r2SCAN + spin-orbit coupling run on BiO4Ta (I41/a), conduction electrons finished: (PF/τ)_max (300 K) = 21 ×10¹⁰ W/(m K² s), (PF/τ)_max (600 K) = 33 ×10¹⁰ W/(m K² s), (PF/τ)_max (900 K) = 38 ×10¹⁰ W/(m K² s)
r2SCAN + spin-orbit coupling run on Na2O3Zn2 (P21/c), positive charge carriers (holes) finished: largest ratio of power factor to scattering time at room temperature with a thermopower of at least 100 μV/K in magnitude = 6.1 ×10¹⁰ W/(m K² s)
HSE06 + spin-orbit coupling run on AsCdP (I212121), positive charge carriers (holes) finished: (PF/τ)_max (300 K) = 10 ×10¹⁰ W/(m K² s), (PF/τ)_max (600 K) = 27 ×10¹⁰ W/(m K² s), (PF/τ)_max (900 K) = 44 ×10¹⁰ W/(m K² s)
HSE06 + spin-orbit coupling run on PbPo (Fm-3m), holes finished: (PF/τ)_max (300 K) = 48 ×10¹⁰ W/(m K² s), (PF/τ)_max (600 K) = 110 ×10¹⁰ W/(m K² s), (PF/τ)_max (900 K) = 160 ×10¹⁰ W/(m K² s)
HSE06 + spin-orbit coupling run on alpha-Cl3CsPb, positive charge carriers (holes) finished: (PF/τ)_max (300 K) = 1.6 ×10¹⁰ W/(m K² s), (PF/τ)_max (600 K) = 4.4 ×10¹⁰ W/(m K² s), (PF/τ)_max (900 K) = 8.2 ×10¹⁰ W/(m K² s)
r2SCAN + spin-orbit coupling run on LaP3Si (P21/c), conduction electrons (remark: The undoped crystal's own electrons and holes change the coefficient by 10 μV/K or more up to 10¹⁸ per cm³ at 900 K, and the second set's often at heavier doping and lower temperature too. Those values hang on the gap, and on giving electrons and holes the same relaxation time. r2SCAN usually makes a gap too narrow. HSE06 gives these bands a gap of 1.27 eV) finished: (PF/τ)_max (300 K) = 18 ×10¹⁰ W/(m K² s), (PF/τ)_max (600 K) = 42 ×10¹⁰ W/(m K² s), (PF/τ)_max (900 K) = 60 ×10¹⁰ W/(m K² s)
r2SCAN + spin-orbit coupling run on Au2CaF8 (I422), conduction electrons finished: (PF/τ)_max (300 K) = 16 ×10¹⁰ W/(m K² s), (PF/τ)_max (600 K) = 26 ×10¹⁰ W/(m K² s), (PF/τ)_max (900 K) = 26 ×10¹⁰ W/(m K² s)
HSE06 + spin-orbit coupling run on Cu2S5Sr2Zr (C2/m), conduction electrons finished: (PF/τ)_max (300 K) = 5.4 ×10¹⁰ W/(m K² s), (PF/τ)_max (600 K) = 16 ×10¹⁰ W/(m K² s), (PF/τ)_max (900 K) = 24 ×10¹⁰ W/(m K² s)
r2SCAN + spin-orbit coupling run on CaGeS4Sr (P21/m), conduction electrons finished: (PF/τ)_max (300 K) = 12 ×10¹⁰ W/(m K² s), (PF/τ)_max (600 K) = 26 ×10¹⁰ W/(m K² s), (PF/τ)_max (900 K) = 36 ×10¹⁰ W/(m K² s)
HSE06 + spin-orbit coupling run on Ca2P2Zn (Cmc21), conduction electrons finished: largest ratio of power factor to scattering time at room temperature with a thermopower of at least 100 μV/K in magnitude = 4.4 ×10¹⁰ W/(m K² s), largest ratio of power factor to scattering time at 600 K with a thermopower of at least 100 μV/K in magnitude = 14 ×10¹⁰ W/(m K² s)
r2SCAN + spin-orbit coupling run on CsN2Nb (Fd-3m), conduction electrons finished: (PF/τ)_max (300 K) = 5.2 ×10¹⁰ W/(m K² s), (PF/τ)_max (600 K) = 20 ×10¹⁰ W/(m K² s), (PF/τ)_max (900 K) = 45 ×10¹⁰ W/(m K² s)
HSE06 + spin-orbit coupling run on MgO3Zn2 (P-3m1), conduction electrons finished: (PF/τ)_max (300 K) = 2.2 ×10¹⁰ W/(m K² s), (PF/τ)_max (600 K) = 6.1 ×10¹⁰ W/(m K² s), (PF/τ)_max (900 K) = 11 ×10¹⁰ W/(m K² s)
r2SCAN + spin-orbit coupling run on AgInF4 (P21/c), electrons finished: (PF/τ)_max (300 K) = 2.9 ×10¹⁰ W/(m K² s), (PF/τ)_max (600 K) = 8.0 ×10¹⁰ W/(m K² s), (PF/τ)_max (900 K) = 15 ×10¹⁰ W/(m K² s)
HSE06 + spin-orbit coupling run on ordered Mg0.2Cd0.8Te (I-4m2), positive charge carriers (holes) finished: (PF/τ)_max (300 K) = 5.5 ×10¹⁰ W/(m K² s), (PF/τ)_max (600 K) = 13 ×10¹⁰ W/(m K² s), (PF/τ)_max (900 K) = 23 ×10¹⁰ W/(m K² s)
HSE06 + spin-orbit coupling run on ordered Mg0.5Zn0.5Se (P-4m2), conduction electrons finished: (PF/τ)_max (300 K) = 1.7 ×10¹⁰ W/(m K² s), (PF/τ)_max (600 K) = 4.6 ×10¹⁰ W/(m K² s), (PF/τ)_max (900 K) = 8.2 ×10¹⁰ W/(m K² s)
r2SCAN + spin-orbit coupling run on As2O8ScY (I-4m2), positive charge carriers (holes) finished: (PF/τ)_max (300 K) = 21 ×10¹⁰ W/(m K² s), (PF/τ)_max (600 K) = 46 ×10¹⁰ W/(m K² s), (PF/τ)_max (900 K) = 57 ×10¹⁰ W/(m K² s)
HSE06 + spin-orbit coupling run on CK3O8V (Cm), conduction electrons (remark: The electrons are so heavy that they may hop rather than move in bands, which the calculation assumes) finished: (PF/τ)_max (300 K) = 4.8 ×10¹⁰ W/(m K² s), (PF/τ)_max (600 K) = 3.6 ×10¹⁰ W/(m K² s), (PF/τ)_max (900 K) = 2.7 ×10¹⁰ W/(m K² s)
r2SCAN + spin-orbit coupling run on Bi2O2Se (C2/c), conduction electrons (remark: The undoped crystal's own electrons and holes change the coefficient by 10 μV/K or more up to 10¹⁸ per cm³ at 900 K, and the second set's often at heavier doping and lower temperature too. Those values hang on the gap, and on giving electrons and holes the same relaxation time. r2SCAN usually makes a gap too narrow. HSE06 gives these bands a gap of 1.41 eV) finished: (PF/τ)_max (300 K) = 5.9 ×10¹⁰ W/(m K² s), (PF/τ)_max (600 K) = 15 ×10¹⁰ W/(m K² s), (PF/τ)_max (900 K) = 26 ×10¹⁰ W/(m K² s)
r2SCAN + spin-orbit coupling run on Cu2Te2Se5 (C2/m), electrons (remark: The undoped crystal's own electrons and holes change the coefficient by 10 μV/K or more up to 10²⁰ per cm³ at 300 K, up to 10²¹ at 600 K and up to 10²¹ at 900 K, and the second set's often at heavier doping and lower temperature too. Those values, of which some even have their sign reversed, hang on the overlap, and on giving electrons and holes the same relaxation time. r2SCAN can close a real gap) finished: (PF/τ)_max (300 K) = 5.6 ×10¹⁰ W/(m K² s), (PF/τ)_max (600 K) = 6.4 ×10¹⁰ W/(m K² s), (PF/τ)_max (900 K) = 6.1 ×10¹⁰ W/(m K² s)
HSE06 + spin-orbit coupling run on CdGeSr (Pnma), conduction electrons finished: (PF/τ)_max (300 K) = 13 ×10¹⁰ W/(m K² s), (PF/τ)_max (600 K) = 35 ×10¹⁰ W/(m K² s), (PF/τ)_max (900 K) = 56 ×10¹⁰ W/(m K² s)
HSE06 + spin-orbit coupling run on AgHgSbSe2 (P21/m), positive charge carriers (holes) finished: (PF/τ)_max (300 K) = 6.6 ×10¹⁰ W/(m K² s), (PF/τ)_max (600 K) = 24 ×10¹⁰ W/(m K² s), (PF/τ)_max (900 K) = 44 ×10¹⁰ W/(m K² s)
r2SCAN + spin-orbit coupling run on Na2O2 (P-62m), conduction electrons finished: (PF/τ)_max (300 K) = 4.5 ×10¹⁰ W/(m K² s), (PF/τ)_max (600 K) = 13 ×10¹⁰ W/(m K² s), (PF/τ)_max (900 K) = 27 ×10¹⁰ W/(m K² s)
r2SCAN + spin-orbit coupling run on BaW2TeO9 (P21), holes (remark: The holes are so heavy that they may hop rather than move in bands, which the calculation assumes) finished: (PF/τ)_max (300 K) = 6.7 ×10¹⁰ W/(m K² s), (PF/τ)_max (600 K) = 7.9 ×10¹⁰ W/(m K² s), (PF/τ)_max (900 K) = 8.2 ×10¹⁰ W/(m K² s)
HSE06 + spin-orbit coupling run on Ba2Bi2Sr (Cmc21), conduction electrons finished: (PF/τ)_max (300 K) = 3.6 ×10¹⁰ W/(m K² s), (PF/τ)_max (600 K) = 9.6 ×10¹⁰ W/(m K² s), (PF/τ)_max (900 K) = 16 ×10¹⁰ W/(m K² s)
HSE06 + spin-orbit coupling run on CaGaGe (P63/mmc), conduction electrons finished: (PF/τ)_max (900 K) = 28 ×10¹⁰ W/(m K² s)
r2SCAN + spin-orbit coupling run on ordered Mg0.75Hg0.25S (P-43m), conduction electrons finished: largest ratio of power factor to scattering time at 600 K with a thermopower of at least 100 μV/K in magnitude = 5.4 ×10¹⁰ W/(m K² s), largest ratio of power factor to scattering time at 900 K with a thermopower of at least 100 μV/K in magnitude = 10 ×10¹⁰ W/(m K² s)
r2SCAN + spin-orbit coupling run on ordered In0.5Ga0.5S (I4/mcm), conduction electrons (remark: The undoped crystal's own electrons and holes change the coefficient by 10 μV/K or more up to 10¹⁹ per cm³ at 300 K, up to 10²⁰ at 600 K and up to 10²⁰ at 900 K, and the second set's often at heavier doping and lower temperature too. Those values hang on the overlap, and on giving electrons and holes the same relaxation time. r2SCAN can close a real gap. HSE06 gives these bands no gap) finished: (PF/τ)_max (300 K) = 1.7 ×10¹⁰ W/(m K² s), (PF/τ)_max (600 K) = 6.6 ×10¹⁰ W/(m K² s), (PF/τ)_max (900 K) = 14 ×10¹⁰ W/(m K² s)
r2SCAN + spin-orbit coupling run on MgHgTe2 (I-42d), electrons finished: largest ratio of power factor to scattering time at 600 K with a thermopower of at least 100 μV/K in magnitude = 3.6 ×10¹⁰ W/(m K² s), largest ratio of power factor to scattering time at 900 K with a thermopower of at least 100 μV/K in magnitude = 7.0 ×10¹⁰ W/(m K² s)
HSE06 + spin-orbit coupling run on Sr3Al3N5 (P-1), electrons finished: (PF/τ)_max (300 K) = 2.3 ×10¹⁰ W/(m K² s), (PF/τ)_max (600 K) = 6.4 ×10¹⁰ W/(m K² s), (PF/τ)_max (900 K) = 11 ×10¹⁰ W/(m K² s)
r2SCAN + spin-orbit coupling run on AgO3Te (P21/m), conduction electrons finished: (PF/τ)_max (300 K) = 6.9 ×10¹⁰ W/(m K² s), (PF/τ)_max (600 K) = 18 ×10¹⁰ W/(m K² s), (PF/τ)_max (900 K) = 28 ×10¹⁰ W/(m K² s)
HSE06 + spin-orbit coupling run on NO3PSr2 (Pnma), conduction electrons finished: (PF/τ)_max (300 K) = 2.8 ×10¹⁰ W/(m K² s), (PF/τ)_max (600 K) = 7.8 ×10¹⁰ W/(m K² s)
r2SCAN + spin-orbit coupling run on KH3F4 (R-3c), holes (remark: The holes are so heavy that they may hop rather than move in bands, which the calculation assumes) finished: (PF/τ)_max (300 K) = 11 ×10¹⁰ W/(m K² s), (PF/τ)_max (600 K) = 11 ×10¹⁰ W/(m K² s), (PF/τ)_max (900 K) = 9.8 ×10¹⁰ W/(m K² s)